DFT results

r2SCAN+D3(BJ) run on C9H8BrNO2 [P-1], at 8 GPa finished: hole mass (harmonic mean over directions) = 0.723 m_e
GGA-PBEsol run on MgZn4S2Se3 [R3m] finished: hole mass (harmonic mean over directions) = 0.322 m_e
N12 run on orthorhombic SiW₂ [Fddd, no. 70] (remark: doubtful: it includes the strain energy of another functional's geometry) finished: formation energy = -0.24 eV per atom
HSE run on KRhUSe3 [Cmcm] finished: calculated band gap = 0.00 eV
HSE run on BaTiS4 [C2/c], (001) surface, 8.3 Å film finished: mean distance to the nearest neighbour = 2.307 Å, distance between the film's outermost nuclei = 7.390 Å, shortest distance between two atoms = 2.068 Å
r2SCAN+rVV10 shifted to the HSE06 gap run on rhombohedral Er₃PuRb₃S₈ [R-3m, no. 166] (remark: 4f levels left out) finished: calculated onset above band gap = 0.22 eV, onset of direct absorption at 10 per μm = 4.04 eV, direct absorption at 589 nm = 0.00 per μm, efficiency of an ideal solar cell 0.5 μm thick by direct absorption = 16.5 %
r²SCAN run on monoclinic CrLaN₄Y [P2₁/m, no. 11] finished: distance to the next valence band = 0.34 eV
r2SCAN+rVV10 run on orthorhombic PSbSr₂Zn [Cmc2₁, no. 36], at 300 kelvin finished: cubic forces at classical thermal displacements percent of harmonic = 19, four phonon percent of heat carrying phonons scattering = 8, tunnelling percent of conductivity = 4
r2SCAN+rVV10 run on Ba2As2S5 [Pca21] finished: shear modulus = 17 GPa, Young's modulus = 44 GPa
r2SCAN+DMFT at 600 K with a fixed double counting, paramagnetic run on L21 AlCo₂Fe finished: paramagnet's gap by DMFT = 0.0 eV, largest instantaneous local moment along one axis by DMFT = 2.77 μB, paramagnet's largest lasting local moment along one axis by DMFT = 2.55 μB
HSE run on orthorhombic C₆H₄N₂O₇U [P2₁2₁2₁, no. 19] finished: calculated least direct gap = 4.26 eV, calculated band gap with spin-orbit coupling = 4.12 eV, calculated least direct gap with spin-orbit coupling = 4.15 eV
r²SCAN run on rhombohedral calcium hexafluorotitanate (CaTiF₆) [R-3, no. 148] finished: formation energy = -3.91 eV per atom